First-principles data

According to r2SCAN, TaVMo (Imma) has a distance from molybdenum to the furthest atom in its first coordination sphere of 2.567 angstrom.